{"formula": "Nb2Mo4Co3Ru3", "sg": "Pmm2", "case": "1 + 1 superlattice", "xc": "SOGGA11", "remark": "doubtful: it includes the strain energy of another functional's geometry", "formation energy per atom [eV/atom]": 0.09}
{"formula": "Ba2SrNpO6", "sg": "P2_1/c", "measured": "Ba2SrNpO6 (phase not stated): formation enthalpy -3122.5 kJ/mol, or -3.2363 eV/atom (298.15 K)", "xc": "DFT-r2SCAN", "formation energy per atom [eV/atom]": -3.26}
{"formula": "ZnCN2(100)", "sg": "I-42d", "case": "top layer Zn, then CN2", "xc": "DFT-r2SCAN", "change in distance of the outermost Zn atoms from the slab midplane on relaxation [angstrom]": -1.04}
{"formula": "ZnInON", "sg": "Pca2_1", "xc": "DFT-HSE06", "calculated smallest valence-to-conduction band separation at the same k-point [eV]": 1.34, "calculated band gap with SOC [eV]": 1.33}
{"formula": "Zr6SnBi2(11-20)", "sg": "P-62m", "case": "top layer 2 Zr, then SnBi2", "xc": "DFT-r2SCAN", "vacuum work function [eV]": 3.32}
{"formula": "NaScVBr6", "sg": "P-31c", "xc": "r²SCAN+U+rVV10", "atomic volume [Å3/atom]": 27.9}
{"formula": "MgNiSnO4", "sg": "Imma", "case": "at 300 K", "xc": "r²SCAN+U", "median phonon MFP for thermal transport [nm]": 180, "median group velocity of heat-carrying phonons [km/s]": 3.7, "median τph (heat carriers) [ps]": 46}
{"formula": "MnFe8Ni3", "sg": "Pmmm", "xc": "DFT (LDA)", "remark": "doubtful: it includes the strain energy of another functional's geometry", "formation energy per atom [eV/atom]": 0.13}
{"formula": "La4MgZn2", "sg": "R-3m", "xc": "DFT-r2SCAN", "principal component of the electric field gradient at the magnesium site [×10²¹ V/m²]": -0.44, "η of the EFG at Mg": 0.00, "Mg NQCC (absolute value) [MHz]": 2.09, "max. NQR freq. (Mg) [MHz]": 0.628, "principal component of the electric field gradient at the zinc site [×10²¹ V/m²]": -0.76, "η of the EFG at Zn": 0.00}
{"formula": "Ca2IrAgN", "sg": "P4/mmm", "xc": "DFT-r2SCAN", "stiffness matrix element C11 [GPa]": 129, "stiffness matrix element C12 [GPa]": 23.1, "stiffness matrix element C13 [GPa]": 48.6, "stiffness matrix element C33 [GPa]": 406, "stiffness matrix element C44 [GPa]": 32.8, "stiffness matrix element C66 [GPa]": 26.2}
{"formula": "Sc3PdIn3Ge2", "sg": "P-62m", "xc": "DFT-r2SCAN", "bulk modulus B0 [GPa]": 92}
{"formula": "CrB-type NbB", "xc": "DFT (LDA)", "density of states N(E) averaged over approximately EF ± 0.2 eV [states/eV per atom]": 0.243, "average band velocity magnitude at EF [10⁵ m/s]": 5.885}
{"formula": "Li4MnPu3Se8", "sg": "R-3m", "xc": "DFT-r2SCAN", "DOS at EF with SOC [per eV per atom]": 0.31}
{"formula": "Cmcm ZrSi(001)/I4_1/amd BaCu2O2(100), coincidence cell 2", "xc": "r²SCAN+rVV10", "remark": "this method failed a lab check: work of separation", "ideal work of separation [J/m2]": 1.65}
{"formula": "CaAg2HfF8", "sg": "Pmmm", "xc": "DFT-r2SCAN", "minimum Hf–F interatomic distance [angstrom]": 2.06, "minimum Ca–F interatomic distance [angstrom]": 2.29, "minimum Ag–F interatomic distance [angstrom]": 2.40}
{"formula": "W2MoSe2S4", "sg": "P-6m2", "case": "S antisite on the Se site, in the growth that favours it most", "xc": "r²SCAN+rVV10 with HSE06 band edges", "remark": "Its formation energy is below zero at every Fermi level, so either the crystal takes up this defect in bulk, or a competing phase that would limit it isn't listed", "E_f(q = 0, EF = E_VBM) [eV]": -0.11}
{"formula": "W3SSe5", "sg": "Cm", "xc": "GFN1-xTB (tight binding)", "remark": "doubtful: it relaxed to a cell whose proportions differ from the given one's by over 8%", "atomic volume [Å3/atom]": 18.4}
{"formula": "Er2CdS4", "sg": "Fd-3m", "case": "at 300 K", "xc": "DFT-r2SCAN", "κ_lat [W/m-K]": 6.4, "lattice thermal conductivity without isotope scattering [W/m-K]": 6.5, "polycrystalline lattice thermal conductivity (100 nm grain size) [W/m-K]": 2.7, "thermal diffusivity of the lattice [mm²/s]": 4.2, "isochoric heat capacity per unit volume [MJ/(m³ K)]": 1.55, "heat-capacity-weighted anharmonic linewidth (% of frequency)": 1.7}
{"formula": "Tl2CdGeSe4", "sg": "I-42m", "case": "(001) surface, 10.0 Å film", "measured": "bulk Tl2CdGeSe4 (tetragonal, I-42m): band gap 1.71 eV", "xc": "DFT-HSE06", "calculated Eg [eV]": 0.29}
{"formula": "Na4TbY3Te8", "sg": "R-3m", "xc": "r²SCAN+rVV10", "atomic volume [Å3/atom]": 31.1}
{"formula": "CsPt2P2(11-2)", "sg": "C2/m", "xc": "DFT-r2SCAN", "vacuum work function [eV]": 3.67}
{"formula": "K2CoWO2(PO4)2", "sg": "P41212", "xc": "r²SCAN+U", "stiffness matrix element C11 [GPa]": 119, "stiffness matrix element C12 [GPa]": 53.5, "stiffness matrix element C13 [GPa]": 51.5, "stiffness matrix element C33 [GPa]": 145, "stiffness matrix element C44 [GPa]": 46.5, "stiffness matrix element C66 [GPa]": 47.4}
{"formula": "BaBe2N2", "sg": "I4/mcm", "case": "at 300 K", "xc": "DFT-r2SCAN", "median velocity of phonons carrying heat along the best-conducting direction [km/s]": 4.2, "κ-weighted median phonon lifetime for transport along the most conductive direction [ps]": 3.0}
{"formula": "Nb8Pd", "sg": "I4/mmm", "case": "neutral interstitial H atom, 27-atom cell, Pd-rich", "xc": "DFT-r2SCAN", "formation energy E_f [eV]": -0.34}